Computed values

r2SCAN+rVV10 gives monoclinic Am2I5 in P2_1/m a sizes of spin moments (with spin-orbit coupling, Am) of 6.20 μB and a net spin moment (with spin-orbit coupling) of 12.72 μB per formula unit.

r2SCAN gives tetragonal NpNa2F8 in I4/mmm a sizes of spin moments (with spin-orbit coupling, Np) of 0.85 μB and a net spin moment (with spin-orbit coupling) of 0.90 μB per formula unit.

r2SCAN predicts that tetragonal Ga2Pt9Ni in P4/mmm has a sizes of spin moments (with spin-orbit coupling, Ni) of 1.08 μB.

r2SCAN+U gives monoclinic Nb2UO6 in C2/m a sizes of spin moments (with spin-orbit coupling, U) of 1.59 μB.

r2SCAN+rVV10 predicts that NpBrCl2 in Cc has a sizes of spin moments (with spin-orbit coupling, Np) of 3.55 μB and a net spin moment (with spin-orbit coupling) of 3.88 μB per formula unit.

r2SCAN+rVV10 gives monoclinic UAc2Rb3Se6 in C2/m a sizes of spin moments (with spin-orbit coupling, U) of 2.63 μB and a net spin moment (with spin-orbit coupling) of 2.89 μB per formula unit.

r2SCAN predicts that monoclinic Cs2TeF7 in C2/c has a sizes of spin moments (with spin-orbit coupling, Te) of 0.15 μB.

r2SCAN gives tetragonal Zn2AuMn in I4/mmm a sizes of spin moments (with spin-orbit coupling, Mn) of 4.02 μB and a net spin moment (with spin-orbit coupling) of 4.08 μB per formula unit.

r2SCAN+U predicts that triclinic CrV3Sb2P6O24 in P1 has a sizes of spin moments (with spin-orbit coupling, Cr) of 2.35 μB, a sizes of spin moments (with spin-orbit coupling, V) of 1.52 μB and a net spin moment (with spin-orbit coupling) of 1.00 μB per formula unit.

r2SCAN+U predicts that Ca2VWO6 in C2/m has a sizes of spin moments (with spin-orbit coupling, V) of 1.94 μB.

r2SCAN+U gives monoclinic UCs4Cl7 in C2/m a sizes of spin moments (with spin-orbit coupling, U) of 2.59 μB and a net spin moment (with spin-orbit coupling) of 2.90 μB per formula unit.

r2SCAN gives trigonal Sn2FeLa6S14 in P3 a sizes of spin moments (with spin-orbit coupling, Fe) of 3.47 μB and a net spin moment (with spin-orbit coupling) of 4.00 μB per formula unit.

r2SCAN+U predicts that hexagonal PuB3F12 in P6_3/m has a sizes of spin moments (with spin-orbit coupling, Pu) of 4.37 μB and a net spin moment (with spin-orbit coupling) of 4.85 μB per formula unit.

r2SCAN+rVV10 gives trigonal MnCaTe2 in P-3m1 a sizes of spin moments (with spin-orbit coupling, Mn) of 4.49 μB.

r2SCAN+U predicts that orthorhombic VSn3Sr4O12 in Fmmm has a sizes of spin moments (with spin-orbit coupling, V) of 0.82 μB and a net spin moment (with spin-orbit coupling) of 1.00 μB per formula unit.

r2SCAN+U predicts that triclinic Ca2CuTe4O10F2 in P-1 has a sizes of spin moments (with spin-orbit coupling, Cu) of 0.69 μB.

r2SCAN predicts that orthorhombic IrCo2Cr in Cmcm has a sizes of spin moments (with spin-orbit coupling, Cr) of 2.67 μB, a sizes of spin moments (with spin-orbit coupling, Co) of 1.75 μB, a sizes of spin moments (with spin-orbit coupling, Ir) of 0.53 μB and a net spin moment (with spin-orbit coupling) of 0.95 μB per formula unit.

r2SCAN predicts that tetragonal AuCu2Rh in P4/mmm has a sizes of spin moments (with spin-orbit coupling, Rh) of 0.42 μB.

r2SCAN predicts that tetragonal Zn2Pt9Mo in P4/mmm has a sizes of spin moments (with spin-orbit coupling, Mo) of 0.42 μB and a net spin moment (with spin-orbit coupling) of 0.46 μB per formula unit.

r2SCAN+U gives monoclinic IrCuLa2O6 in C2/m a sizes of spin moments (with spin-orbit coupling, Cu) of 0.64 μB and a sizes of spin moments (with spin-orbit coupling, Ir) of 0.47 μB.

r2SCAN+rVV10 gives tetragonal U2BaTe5 in I4/mcm a sizes of spin moments (with spin-orbit coupling, U) of 2.02 μB.

r2SCAN predicts that orthorhombic IrRuNi14 in Amm2 has a sizes of spin moments (with spin-orbit coupling, Ru) of 0.83 μB, a sizes of spin moments (with spin-orbit coupling, Ir) of 0.42 μB and a net spin moment (with spin-orbit coupling) of 11.58 μB per formula unit.

r2SCAN predicts that tetragonal Sn3Pt12Fe in P4/mmm has a sizes of spin moments (with spin-orbit coupling, Fe) of 3.66 μB.

r2SCAN+U gives KUO2(CO3) in P63/mmc a sizes of spin moments (with spin-orbit coupling, U) of 0.68 μB.